Within r2SCAN, Hf3SiO8 (space group P-43m) is found to have a field gradient Vzz (Hf) of -41.9 ×10²¹ V/m², a field gradient's asymmetry (Hf) of 0.00, a quadrupole coupling size (Hf) of 3415 MHz, a highest NQR line (Hf) of 732 MHz and a field gradient Vzz (Si) of 0.00 ×10²¹ V/m².

MgTi2O2(PO4)2 (space group Fdd2) was studied in r2SCAN + spin-orbit coupling, where its valence spin splitting equals 0.00 meV and its conduction spin splitting equals 0.00 meV.

Mn5Fe2 (space group C2/c) was studied in r2SCAN, where its log moment slope with log volume equals 0.79 and its hydrostatic bulk modulus equals 90.8 GPa.

Within r2SCAN, Ca2Ir2In3Ge (space group Cm) is found to have a resistivity times mean free path along worst axis of 30.7 ×10⁻¹⁶ Ω m².

K3OsO4(OH)2 (space group P2_1/m) was studied in HSE06, where its sizes of the largest moments within atomic spheres (Os) equals 0.37 μB and its sizes of the largest moments within atomic spheres (O) equals 0.14 μB.

Within r2SCAN, NaIrIn3 (space group Cmmm) is found to have an electrons per atom (filled shells, Ir 5d) of 8.2, a band centre from the Fermi level (filled shells, Ir 5d) of -2.31 eV, an electrons per atom (filled shells, In 5s) of 1.2, a band centre from the Fermi level (filled shells, In 5s) of -5.56 eV, an electrons per atom (filled shells, In 5p) of 2.0 and a band centre from the Fermi level (filled shells, In 5p) of -3.07 eV.

Within r2SCAN with HSE06 band edges, Si on Ga's site in Sr2ScGaS5 (space group Cmc21) is found to have a unpaired electrons (charge +1) of 0.00 and a unpaired electrons (charge 0) of 1.

Within r2SCAN+rVV10 with HSE06 band edges, PtSn2(110) (Fm-3m)/Sc2Si2O7(010) (C2/m) (remark: this method failed a lab check: a barrier's change between two metals on one substrate) is found to have an electron barrier of 2.71 eV and a hole barrier of 3.68 eV.

Zn2InGa3O8 (space group R-3m) was studied in PET-OMAD-S (machine-learned potential), where its lowest optical phonon at the zone centre (negative if imaginary) equals 99.35 cm⁻¹, its mean lattice thermal conductivity at 300 K equals 14.52 W/(m K), its lattice thermal conductivity across the c axis at 300 K equals 12.56 W/(m K), its lattice thermal conductivity along the c axis at 300 K equals 18.44 W/(m K) and its mean lattice thermal conductivity at 300 K with a single isotope of each element equals 14.70 W/(m K).

Within HSE06, NiPt (space group Pmmn) is found to have a theoretical band gap of 0.00 eV. Measurements on Pt0.5Ni0.5 (alloy, disordered fcc, Fm-3m) find a band gap of 0 eV (a metal, no gap).

Within r2SCAN, Ba2AgAu4Ga3 (space group P-4m2) is found to have a states at the Fermi level of 0.48 per eV per atom.

Na5Ni2(CO3)2(PO4)2 (space group Pm) was studied in r2SCAN+U, where its electron mass (at 17° from the normal to the bc plane) equals 24 m_e.